Computed values

Calculations on HfV2WN4 [Pmm2] with r2SCAN meta-GGA (remark: doubtful) yield a resistivity at 300 K of 60.9 μΩ cm.

With r2SCAN+rVV10, we obtain for PbNp2Br8 [C2/m] a site moments (Np) of 3.77 μB.

With r2SCAN+rVV10, we obtain for InSb2S4Cl [C2/m] an electrons per atom (filled shells, In 5s) of 0.9, a band centre from the valence band top (filled shells, In 5s) of -6.14 eV, an electrons per atom (filled shells, In 5p) of 1.5, an electrons per atom (filled shells, Sb 5s) of 1.9, a band centre from the valence band top (filled shells, Sb 5s) of -7.90 eV and an electrons per atom (filled shells, Sb 5p) of 2.3.

With r2SCAN meta-GGA, we obtain for CuV2S4 [Fd-3m] a volume of 17.1 Å³ per atom.

Calculations on ZrRhCuIn [F-43m] with DFT (PBEsol) yield a volume of 16.4 Å³ per atom.

Calculations on Nb3Fe8Ir [P3m1] with r2SCAN meta-GGA yield a log moment slope with log volume of 1.08 and a hydrostatic bulk modulus of 175 GPa.

Calculations on the Ta_Li defect in ferroelectric LiTaO3 (in the growth environment that most promotes this defect) with r2SCAN with HSE06 band edges (remark: further charges may be stable) yield a formation energy with Fermi level at valence band top (charge +4) of -15.29 eV, a formation energy with Fermi level at valence band top (charge +3) of -10.96 eV and a formation energy with Fermi level at valence band top (charge +2) of -6.63 eV.

With vdW-DF3-opt2, we obtain for a freestanding sheet of TiP2O6F2 [P-3] (2-layer) a cleavage energy of 0.21 J/m².